Simulation summary

AM05 gives Zr2S in P-3m1 a unit cell volume (3 atoms) of 58.98 Å³. PET-OMat-S (machine-learned potential) predicts that AgInBi in Imm2 has a unit cell volume of 154.0 Å³, a number of formula units Z of 2 and a volume per atom of 25.66 Å³. r²SCAN gives Ba5Sr in Cmmm a volume of the conventional unit cell of 777.4 Å³ and a number of formula units Z of 2. PET-MAD-S 1.6 (machine-learned potential) predicts that PbSnSeTe in R3m has a unit-cell volume (hexagonal axes) of 376.0 Å³, a number of formula units Z of 3 and a volume per atom of 31.33 Å³.